[MACE-MPA-0 (machine-learned potential)] trigonal GeSi2C2Sn (P3m1, No. 156): unit cell volume = 192.6 Å³, number of formula units Z = 2